We ran r²SCAN on HfAu₃ (Pmmn) and found that its mass per unit volume is 17.78 g/cm³, its E_compound − E_competing phases is -11 meV atom⁻¹, its atomization energy per atom is 4.66 eV per atom and its Fermi-level density of states is 0.41 per eV per atom.

When Ni₂AuZn (I4/mmm) (biaxially strained by -2.25% in the (001) plane) is calculated with PET-OMat-S (machine-learned potential), the E_strained − E_unstrained is 4.284 meV atom⁻¹ and the mean in-plane stress (negative in compression) is -2.197 GPa.

When InN (P63mc) is measured, the refractive index is 2.85. When InN (zincblende, F-43m) is measured, the electronic permittivity is 6.97 (film, 2.1e+19 carriers per cm³, 298 K, n-type, degenerate, spectroscopic ellipsometry). We ran HSE06 on InN (F-43m) and found that its electronic contribution to the dielectric constant is 7.97, its index of refraction is 2.82, its refractive index anisotropy (Δn) is 0.000, its R (below E_g) is 0.227 and its electronic polarizability volume is 5.21 Å³ per formula unit.

We ran r²SCAN on Zr₂Pd₉Sb (P4/mmm) and found that its electric field gradient V_zz at Zr is -0.41 ×10²¹ V/m², its zirconium electric field gradient (EFG) asymmetry parameter is 0.00, its modulus of the zirconium nuclear quadrupole coupling e²Qq/h is 1.74 MHz, its position of the highest-frequency peak in the zirconium NQR spectrum is 0.523 MHz, its electric field gradient V_zz at Sb is 5.04 ×10²¹ V/m² and its antimony electric field gradient (EFG) asymmetry parameter is 0.00.

When HfFe₄B (P6/mmm) is calculated with r²SCAN, the electric field gradient V_zz at B is -0.89 ×10²¹ V/m², the boron electric field gradient (EFG) asymmetry parameter is 0.00, the modulus of the boron nuclear quadrupole coupling e²Qq/h is 0.873 MHz and the position of the highest-frequency peak in the boron NQR spectrum is 0.437 MHz.

When MnZnSb₂ (P2₁/c) is calculated with r2SCAN+rVV10, the mass per unit volume is 6.33 g/cm³, the atomization energy per atom is 2.71 eV per atom and the Fermi-level density of states is 0.068 per eV per atom.

When LiSmEu₂O₄ (Pnma) is calculated with r²SCAN, the Sm-5d N(E_F) per eV per Sm atom is 0.009, the Eu-5d N(E_F) per eV per Eu atom is 0.010, the Eu-4f N(E_F) per eV per Eu atom is 0.56 and the O-2p N(E_F) per eV per O atom is 0.008.

When Ac2(CN2)S2 (C2/m) is calculated with r²SCAN, the shortest C–N bond length is 1.23 Å, the shortest Ac–N bond length is 2.77 Å and the shortest Ac–S bond length is 2.98 Å.

We ran r²SCAN on AuSn2 (Pnnm) and found that its shortest Au–Sn bond length is 2.74 Å.

We ran HSE06 on diffusion of interstitial Hf in SiGe (F-43m) (ordered zinc-blende, neutral charge state, unpaired electrons: 2) (remark: If the spin changes on the way, to 0 unpaired electrons, the barrier in HSE06 could be as low as 1.75 eV) and found that its 3D migration barrier is 1.95 eV.

When ScNi₉In₂ (R-3m) is calculated with r²SCAN, the local magnetic moment on Sc is -0.09 μB.

We ran r2SCAN with HSE06 band edges on MnTc deposited on a-ZrO₂ (remark: a learned potential made the glass; doubtful) and found that its p-type Schottky barrier height is 3.725 eV.

We ran r²SCAN on Rb₄MgF₆ (R-3c) and found that its rms vibrational amplitude of rubidium along a single axis at T = 298 K is 0.138 Å, its rms vibrational amplitude of magnesium along a single axis at T = 298 K is 0.102 Å and its rms vibrational amplitude of fluorine along a single axis at T = 298 K is 0.127 Å.

When Ag3Cu3Ta2Te8 (R3m) (temperature: 300) is calculated with Boltzmann equation in r2SCAN, the directionally averaged lattice thermal conductivity κ_L at room temperature from the r2SCAN phonon BTE is 1.77 W m-1 K-1, the smallest principal value of the lattice thermal conductivity tensor at room temperature from the Boltzmann transport equation with r²SCAN is 1.76 W m-1 K-1, the highest-to-lowest directional ratio of lattice thermal conductivity κ_l at room temperature obtained by solving the BTE with r2SCAN force constants is 1.01, the r2SCAN BTE mode-averaged phonon linewidth normalized by frequency at room temperature is 2.61 % and the relative coherence contribution to the lattice thermal conductivity at room temperature (BTE, r2SCAN) is 3.32 %.

When Ca₂Ni₃O₈ (C2/m) is calculated with r2SCAN+U, the energy above the hull (EAH) is 29 meV atom⁻¹ and the mass per unit volume is 4.44 g/cm³.

When U₂Mo₃Ge₄ (P2₁/c) is calculated with r²SCAN, the U-6d N(E_F) per eV per U atom is 0.20, the U-5f N(E_F) per eV per U atom is 1.42, the Mo-4d N(E_F) per eV per Mo atom is 0.90, the Ge-4s N(E_F) per eV per Ge atom is 0.008 and the Ge-4p N(E_F) per eV per Ge atom is 0.096.